{"compound": "β-AlH3", "method": "GGA-PBE", "unit cell volume [Å³]": 744.9, "number of formula units Z": 16}
{"compound": "Ga3Ru4Sc", "space_group": "Pmmm", "method": "r2SCAN meta-GGA", "unit cell volume [Å³]": 113.2, "number of atoms in the cell": 8}
{"compound": "Ca2SrBaS4", "space_group": "Imma", "method": "r²SCAN+rVV10", "unit cell volume [Å³]": 841.0, "number of atoms in the cell": 32}
{"compound": "Rb2PdH4", "space_group": "P42/mnm", "method": "GGA-PBEsol", "unit cell volume [Å³]": 285.9, "number of formula units Z": 2}
{"compound": "Pt6Co2FeMn", "space_group": "P21/m", "method": "r2SCAN meta-GGA", "remark": "not the ground state", "unit cell volume [Å³]": 284.9, "number of atoms in the cell": 20}
{"compound": "Ti11BiN11", "space_group": "P4/nmm", "method": "r2SCAN meta-GGA", "unit cell volume (46 atoms) [Å³]": 497.3, "volume per atom [Å³]": 10.81}
{"compound": "HTiS2", "space_group": "Cmcm", "method": "GGA-PBEsol", "unit cell volume [Å³]": 234.7, "number of formula units Z": 4}
{"compound": "Pt3S2Se4", "space_group": "C2/m", "method": "PET-OMAD-S+D3(BJ) (machine-learned potential)", "unit cell volume [Å³]": 321.4, "number of atoms in the cell": 18}
{"compound": "Ni3Ta", "space_group": "Pm-3n", "method": "HISS", "unit cell volume (Z = 2) [Å³]": 96.20}
{"compound": "WNb", "space_group": "P4/mmm", "method": "GGA-PBEsol", "unit cell volume (8 atoms) [Å³]": 131.6}
{"compound": "NiTiGe", "space_group": "P-6m2", "method": "MS-B86bl", "unit cell volume [Å³]": 41.05, "number of atoms in the cell": 3}
{"compound": "ZnRhSc2", "space_group": "P4/mmm", "method": "HSE06 hybrid DFT", "unit cell volume (4 atoms) [Å³]": 70.56}